Simulation summary

Formula, Symmetry, Theory, Result
trigonal TlHf₃S₆, "P-3m1, No. 164", r2SCAN, unit cell volume (Z = 1) 235.3 Å³
tetragonal Sr₂Pt₄In₃Sb, "P-4m2, No. 115", r2SCAN, unit cell volume 234.3 Å³; number of atoms in the cell 10
tetragonal Li₂Mg₂₂N₇F₂₅, "P4/mmm, No. 123", r2SCAN, unit cell volume (Z = 1) 591.4 Å³
hexagonal MnSiF₆, "P6₃/m, No. 176", r2SCAN+U, unit cell volume 188.2 Å³; number of atoms in the cell 16
tetragonal ScSi₂NbO₈, "I-4, No. 82", PBEsol, unit cell volume 224.1 Å³; number of formula units Z 2; volume per atom 9.338 Å³
KNbS2, P63/mmc, HSE06+D3, unit cell volume 150.1 Å³; number of atoms in the cell 8; volume per atom 18.76 Å³
trigonal CdZn₅O₆, "P31m, No. 157", LDA, unit cell volume (12 atoms) 144.6 Å³; volume per atom 12.05 Å³
TlSe-type InGaTe2, I4/mcm, HISS, unit cell volume 490.1 Å³; number of formula units Z 4
Ti2VSn, P4/mmm, r2SCAN, unit cell volume 69.12 Å³; number of formula units Z 1
monoclinic GdAgCuI₅, "C2, No. 5", r2SCAN, unit cell volume 1207 Å³; number of atoms in the cell 32
tetragonal Li₂CaGeSe₄, "I-42m, No. 121", r2SCAN, unit cell volume 369.1 Å³; number of atoms in the cell 16
trigonal AuNiGa₂, "P3m1, No. 156", PET-OMat-S (machine-learned potential), unit cell volume 62.99 Å³; number of atoms in the cell 4; volume per atom 15.75 Å³
TiRu6Al5, Cmmm, optPBE-vdW, unit cell volume (Z = 2) 331.6 Å³; volume per atom 13.81 Å³
orthorhombic Mg₃IrO₅, "Pmn2₁, No. 31", r2SCAN, unit cell volume 707.8 Å³; number of formula units Z 8
orthorhombic MnCrF₇, "C222₁, No. 20", r2SCAN+U+rVV10, unit cell volume 810.7 Å³; number of atoms in the cell 72
Ag, Im-3m, r2SCAN, unit cell volume (2 atoms) 34.96 Å³